{"formula": "ZnLiRuZr₃", "sg": "I4/mmm", "xc": "HSE", "density of states within about 0.4 eV of the Fermi energy [states/eV per atom]": 0.515, "shear modulus (VRH average) [GPa]": 59.70, "Young's modulus (Voigt–Reuss–Hill average) [GPa]": 152.3, "highest Gamma-point phonon wavenumber of the calculated cell [1/cm]": 410.9, "mixing energy relative to Zr₃RuZn₂ and Zr₃RuLi₂ in the P4/mmm structure [meV atom⁻¹]": -44.63, "Poisson's ratio (Voigt–Reuss–Hill average)": 0.276}
{"formula": "Ta3N5", "sg": "Cmcm", "xc": "r²SCAN", "cohesion energy calculated with SO coupling [eV atom⁻¹]": 7.08}
{"formula": "ThLa₃", "sg": "Pm-3m", "xc": "r²SCAN", "atomic volume [Å³ per atom]": 35.0}
{"formula": "SbAs3Se6", "sg": "P21/m", "xc": "r2SCAN and r2SCAN+rVV10", "frequency of the highest polar LO mode [1/cm]": 266}
{"formula": "RbCs₂IF₆", "sg": "P-1", "xc": "r2SCAN + spin-orbit coupling", "valence-band spin splitting [meV]": 0.00, "coefficient α of the SOC-induced valence-band spin splitting [eV Å]": 0.00, "spin splitting ΔCB [meV]": 0.00, "k-linear conduction-band spin-splitting coefficient [eV Å]": 0.00}
{"formula": "LiGaSe2", "sg": "I-42d", "xc": "GGA-PBEsol", "Debye characteristic temperature from elastic data [K]": 235.0}
{"formula": "ZrBaAs₂O₈", "sg": "C2/m", "case": "on the lattice of BaTiAs2O8", "xc": "G0W0+BSE", "lowest direct exciton binding energy [eV]": 1.187, "lowest dipole-allowed exciton energy [eV]": 6.115, "n_BSE(589 nm)": 1.773}
{"formula": "hexagonal BN", "case": "Mg hopping between interstitial positions, charge state +2", "xc": "RPA+ on r2SCAN's orbitals", "remark": "this method missed its lab check", "migration energy barrier Em within the (0 0 1) plane [eV]": 0.79}
{"formula": "La3Pd4Ge4", "sg": "Immm", "xc": "r²SCAN", "shortest Pd–Ge bond length [Å]": 2.50, "shortest La–Pd bond length [Å]": 3.25, "shortest La–Ge bond length [Å]": 3.26}
{"formula": "VTaN₂", "sg": "P31m", "xc": "LDA", "remark": "doubtful", "density of states within about 0.4 eV of the Fermi energy [states/eV per atom]": 0.239}
{"formula": "LiRbS", "sg": "P4/nmm", "case": "at 300 K", "xc": "r²SCAN", "lattice thermal conductivity κL [W m⁻¹ K⁻¹]": 2.5, "κ_lat without phonon-isotope scattering [W m⁻¹ K⁻¹]": 2.5, "lattice contribution to the thermal conductivity with 100 nm grains [W m⁻¹ K⁻¹]": 1.7, "thermal diffusivity due to phonons [mm²/s]": 1.5, "constant-volume heat capacity [MJ/(m³ K)]": 1.61, "anharmonic phonon linewidth as a percentage of phonon frequency (weighted by heat capacity)": 4.5}
{"formula": "thortveitite-type Sc₂Ge₂O₇", "xc": "r2SCAN0", "high-frequency dielectric constant ε∞": 3.22, "frequency of the softest optical mode at the Brillouin-zone center [1/cm]": 69, "highest zone-centre phonon wavenumber with the longitudinal-optical (LO) correction [1/cm]": 1121}